Calculated properties

| Compound | Space group | Functional | Result |
|---|---|---|---|
| AlSeF | P-1 | HSE06+D3(BJ) | conventional cell volume (Z = 2) 109.3 Å³ |
| KLiTa2S6 | Cmmm | DFT-r2SCAN | unit cell volume (20 atoms) 424.4 Å³ |
| YbMn₂SbBi | P3m1 | DFT-PBEsol | conventional cell volume 122.6 Å³; number of formula units Z 1; volume per atom 24.52 Å³ |
| BiLi₂RbBr₆ | R3̄ | DFT-PBEsol | unit cell volume (hexagonal axes, Z = 3) 1023 Å³ |
| Hf2ZrS6 | P-31m | SevenNet-0+D3(BJ) (machine-learned potential) | volume of the unit cell 194.1 Å³; number of formula units Z 1 |
| K3FeO4 | Fmm2 | DFT-r2SCAN | unit cell volume 545.9 Å³; number of atoms in the cell 32 |
| B₂NSb | P6̄m2 | rev-vdW-DF2 | volume of the unit cell 71.98 Å³; number of formula units Z 1; volume per atom 17.99 Å³ |
| hexagonal DyH3O3 | P63/m | MACE-MPA-0 (machine-learned potential) | volume of the conventional unit cell (Z = 2) 123.8 Å³ |
| NbHf | P2₁/m | AM05 | unit-cell volume (4 atoms) 77.62 Å³ |
| MoKSe₂ | Fd3̄m | DFT-PBE | volume of the conventional unit cell (Z = 16) 1581 Å³ |
| HfGeSi₂O₈ | Pmmm | DFT-PBEsol | conventional cell volume 115.6 Å³; number of atoms in the cell 12 |
| BiLi₅S₄ | Immm | DFT-r2SCAN | volume of the unit cell 382.2 Å³; number of formula units Z 2; volume per atom 19.11 Å³ |
| SrRa₂SeS₂ | C2/c | DFT-PBEsol | cell volume (24 atoms) 797.9 Å³; volume per atom 33.25 Å³ |
| Co₅RuMoW | P1 | DFT-PBEsol | unit cell volume (24 atoms) 278.7 Å³ |
| NaY(CO3)2 | P222 | DFT-r2SCAN | unit-cell volume 328.6 Å³; number of formula units Z 2 |
| In₃Ru | P4₂/mnm | DFT (LDA) | cell volume V 343.0 Å³; number of formula units Z 4 |
| Zn₄Co₂K₂O₇ | Pnnm | PBE+U | cell volume V 409.8 Å³; number of formula units Z 2 |
| 4H-copper | - | DFT-PBEsol | conventional cell volume 45.29 Å³; number of atoms in the cell 4 |
| In₂Ag₅ | Cccm | DFT-r2SCAN | volume of the unit cell (Z = 4) 536.5 Å³ |
| Pd₂MgBa₂ | R3̄m | r2SCAN+rVV10 | unit-cell volume (hexagonal axes) 524.9 Å³; number of atoms in the cell 15 |
| RhZn13 | C2/m | MACE-MPA-0 (machine-learned potential) | volume of the unit cell 416.4 Å³; number of formula units Z 2 |
| Sc5Al3N8 | P4mm | DFT-r2SCAN | conventional cell volume (16 atoms) 165.7 Å³ |
| NiHf₂Ge₂ | C2/m | DFT-PBEsol | volume of the conventional unit cell 321.6 Å³; number of atoms in the cell 20 |
| Sn₃AgAu₄ | Pmm2 | DFT-HSE06 | unit cell volume 177.7 Å³; number of formula units Z 1; volume per atom 22.21 Å³ |